Calculated properties

IrSbTe (space group P2$_{1}$/c) by mBEEF → density of states within about 0.4 eV of the Fermi level 0.073 states/eV per atom
Ag$_{4}$CoS$_{3}$ (space group Pc) by r²SCAN+rVV10 → density 6.84 g/cm³, energy above competing phases 52 meV/atom, cohesive energy 3.55 eV/atom, states at Fermi level 0.09 per eV per atom
NdErO$_{2}$(CN$_{2}$) (space group P3m1) by r²SCAN shifted to the HSE06 gap (remark: 4f levels left out) → onset of direct absorption at 1 per μm 5.61 eV, calculated onset above band gap 0.52 eV, onset of direct absorption at 10 per μm 5.81 eV, direct absorption at 589 nm 0.00 per μm, efficiency of an ideal solar cell 0.5 μm thick by direct absorption 0.0 %
TlAlCl4 (space group Pnma), holes by r²SCAN + SOC → Seebeck coefficient at 600 K (doping 1e+18 per cm³) 725 μV/K, Seebeck coefficient at 600 K (doping 1e+19 per cm³) 526 μV/K, Seebeck coefficient at 600 K (doping 1e+20 per cm³) 328 μV/K, Seebeck coefficient at 600 K (doping 1e+21 per cm³) 133 μV/K